GaTaO4 (Pbcn)
functional: DFT (r2SCAN)
magnetic moment: 0.00 μB/formula unit

Ni1 P1 Rh1 (P4/nmm)
functional: DFT (r2SCAN)
magnetic moment: 0.00 μB/formula unit

Fe2Co2N (P4/mmm)
functional: DFT (PBE)
magnetic moment: 7.83 μB/formula unit

Cs3Li2Te2 (I4/mmm)
functional: r²SCAN+rVV10
magnetic moment: 0.79 μB/formula unit

Ba2 Ga1 Se3 (Pma2)
functional: DFT (r2SCAN)
magnetic moment: 0.00 μB/formula unit

F4 Na1 Nb1 O1 (Cc)
functional: r²SCAN+rVV10
magnetic moment: 0.00 μB/formula unit

H2 O4 Pu1 (Pc)
functional: r²SCAN+rVV10
magnetic moment: 2.00 μB/formula unit

C1 Co1 Mg1 (P4/nmm)
functional: DFT (r2SCAN)
magnetic moment: 0.00 μB/formula unit

CsLiBeGeP4 (I-4)
functional: r²SCAN+rVV10
magnetic moment: 0.00 μB/formula unit

Ca1 N1 Ni1 Si1 (P4/nmm)
functional: DFT (r2SCAN)
magnetic moment: 0.00 μB/formula unit

Ta4NiP (P4/mcc)
functional: DFT (r2SCAN)
magnetic moment: 0.00 μB/formula unit

Ge1 O8 Si3 (Immm)
functional: DFT (r2SCAN)
magnetic moment: 0.00 μB/formula unit

Cl7 Nb1 Ta2 (I4/mmm)
functional: r²SCAN+rVV10
magnetic moment: 0.00 μB/formula unit

RaSn3O4 (P-62c)
functional: hybrid DFT (HSE06)
magnetic moment: 0.00 μB/formula unit

Li3 N3 Tc1 (P2<sub>1</sub>/c)
functional: DFT (r2SCAN)
magnetic moment: 0.00 μB/formula unit

YZnAl (P63/mmc)
functional: DFT (r2SCAN)
magnetic moment: 0.00 μB/formula unit